Simulation summary

r2SCAN+rVV10 gives Y<sub>3</sub>As<sub>2</sub> (space group P-3m1) a single-layer thickness (outermost atoms, center to center) of 6.44 Å, a layer strain upon isolation from the bulk of -0.4 %, a bulk interlayer spacing of 9.57 Å and a shortest interatomic distance between layers of 3.86 Å.